We ran r2SCAN+U on CrMn15O32 [C2/m] and found that its energy above hull is 80 meV/atom and its density is 4.37 g/cm³.

We ran r2SCAN+rVV10 on Ge3TeSe2 [P3m1] and found that its energy above hull is 55 meV/atom, its cohesive energy is 3.48 eV/atom, its density is 5.75 g/cm³ and its formation energy with spin-orbit coupling is -0.125 eV/atom.

We ran r2SCAN+U on FeMg30CuO32 [P4/mmm] and found that its energy above hull is 20 meV/atom and its density is 3.78 g/cm³.

When MgBaB12 [Fm-3m] is calculated with DFT (r2SCAN), the energy above hull is 79 meV/atom, the cohesive energy is 5.83 eV/atom and the density is 3.29 g/cm³.

We ran r2SCAN+rVV10 on C7H9N3O4 [P-1] and found that its energy above hull is 275 meV/atom, its cohesive energy is 4.73 eV/atom and its density is 1.64 g/cm³.

We ran r2SCAN+rVV10 on PuPbAg2Cl8 [P-1] and found that its energy above hull is 47 meV/atom, its cohesive energy is 3.41 eV/atom, its density is 4.83 g/cm³ and its formation energy with spin-orbit coupling is -1.421 eV/atom.

We ran DFT (r2SCAN) on PdYLaSe3 [P21/m] and found that its energy above hull is 29 meV/atom, its cohesive energy is 5.16 eV/atom and its density is 6.42 g/cm³.

When ZnCaBaF6 [Imma] is calculated with DFT (r2SCAN), the energy above hull is 61 meV/atom, the cohesive energy is 4.84 eV/atom and the density is 4.49 g/cm³.

When SnPmCsS3 [P21/m] is calculated with r2SCAN+rVV10 (remark: 4f levels left out), the energy above hull is 27 meV/atom, the density is 4.19 g/cm³ and the formation energy with spin-orbit coupling is -1.574 eV/atom.

When Hf2ON2 [P1] is calculated with DFT (r2SCAN), the energy above hull is 2 meV/atom, the cohesive energy is 7.49 eV/atom, the density is 10.49 g/cm³ and the formation energy with spin-orbit coupling is -2.461 eV/atom.

We ran DFT (r2SCAN) on NpInK2O6 [Fm-3m] and found that its energy above hull is 36 meV/atom, its cohesive energy is 4.88 eV/atom, its density is 6.01 g/cm³ and its formation energy with spin-orbit coupling is -2.373 eV/atom.

We ran r2SCAN+U on BaMnPO4ClF [P21/c] and found that its energy above hull is 0.0 meV/atom and its density is 4.24 g/cm³.

We ran r2SCAN+rVV10 on Ag4BaTe3 [P4/mmm] and found that its energy above hull is 47 meV/atom, its cohesive energy is 3.36 eV/atom, its density is 7.28 g/cm³ and its formation energy with spin-orbit coupling is -0.550 eV/atom.

When W3Se2S4 [P-6m2] is calculated with r2SCAN+rVV10, the energy above hull is 20 meV/atom, the cohesive energy is 5.56 eV/atom, the density is 7.93 g/cm³ and the formation energy with spin-orbit coupling is -0.771 eV/atom.

Measurements on InBa2SbSe5 (orthorhombic) find a density of 5.65 g/cm³ (153 K, calculated from X-ray cell). When InBa2SbSe5 [Cmc21] is calculated with r2SCAN+rVV10, the energy above hull is 0.0 meV/atom, the cohesive energy is 4.00 eV/atom, the density is 5.59 g/cm³ and the formation energy with spin-orbit coupling is -1.400 eV/atom.

When PdTlF3 (Pm-3m) is measured, the density is 7.67 g/cm³ (perovskite, X-ray). When PdTlF3 [Pm-3m] is calculated with DFT (r2SCAN), the energy above hull is 0.0 meV/atom, the cohesive energy is 3.44 eV/atom, the density is 7.68 g/cm³ and the formation energy with spin-orbit coupling is -1.640 eV/atom.

We ran r2SCAN+rVV10 on PuBa2RbBr8 [Pmmm] and found that its energy above hull is 63 meV/atom, its cohesive energy is 3.95 eV/atom, its density is 4.79 g/cm³ and its formation energy with spin-orbit coupling is -2.199 eV/atom.

We ran DFT (r2SCAN) on CrPdO4 [Cmcm] and found that its energy above hull is 22 meV/atom, its cohesive energy is 4.47 eV/atom and its density is 4.76 g/cm³.

When Tl8SeI3Cl3 [R-3m] is calculated with r2SCAN+rVV10, the energy above hull is 69 meV/atom, the cohesive energy is 2.79 eV/atom, the density is 6.35 g/cm³ and the formation energy with spin-orbit coupling is -0.716 eV/atom.

We ran r2SCAN+U on Fe3CoBi4O12 [P1] and found that its energy above hull is 26 meV/atom, its density is 8.37 g/cm³ and its formation energy with spin-orbit coupling is -1.361 eV/atom.

When KCrP4O12 [C2/m] is calculated with r2SCAN+U, the energy above hull is 0.0 meV/atom and the density is 2.57 g/cm³.

As measured, SrF2 (Fm-3m) has a cohesive energy of 368.3 kcal/mol and a density of 4.24 g/cm³ (fluorite). When cubic strontium fluoride [Fm-3m] is calculated with DFT (r2SCAN), the energy above hull is 0.0 meV/atom, the cohesive energy is 5.42 eV/atom and the density is 4.30 g/cm³.

When C32H36AsClNO4Rh [P1] is calculated with r2SCAN+rVV10, the energy above hull is 195 meV/atom, the cohesive energy is 4.85 eV/atom and the density is 1.65 g/cm³.

We ran r2SCAN+rVV10 on Na2C6O4Br2·4H2O [P-1] and found that its energy above hull is 187 meV/atom, its cohesive energy is 4.48 eV/atom and its density is 2.41 g/cm³.

When Ge7Si9 [P1] is calculated with DFT (r2SCAN), the energy above hull is 9 meV/atom, the cohesive energy is 4.31 eV/atom and the density is 3.73 g/cm³.

When GaCuRhNb [F-43m] is calculated with DFT (r2SCAN), the energy above hull is 96 meV/atom, the cohesive energy is 5.03 eV/atom and the density is 9.48 g/cm³.

When Ta3TeIBr6 [P3m1] is calculated with r2SCAN+rVV10, the energy above hull is 0.0 meV/atom, the cohesive energy is 4.36 eV/atom, the density is 6.90 g/cm³ and the formation energy with spin-orbit coupling is -0.906 eV/atom.

When Rb2CdH4 [Pnma] is calculated with DFT (r2SCAN), the energy above hull is 0.0 meV/atom, the cohesive energy is 1.94 eV/atom and the density is 3.33 g/cm³.

When LiBS3 [Pnma] is calculated with DFT (r2SCAN), the energy above hull is 33 meV/atom, the cohesive energy is 4.04 eV/atom and the density is 2.35 g/cm³.

We ran r2SCAN+rVV10 on Cs6Br3ClF2 [C2/m] and found that its energy above hull is 67 meV/atom, its cohesive energy is 3.34 eV/atom and its density is 4.06 g/cm³.

When SnIn2MnO6 [R-3] is calculated with r2SCAN+U, the energy above hull is 89 meV/atom, the density is 6.35 g/cm³ and the formation energy with spin-orbit coupling is -1.868 eV/atom.

When AlPSe4 [P222] is calculated with r2SCAN+rVV10, the energy above hull is 31 meV/atom, the cohesive energy is 3.46 eV/atom and the density is 3.66 g/cm³.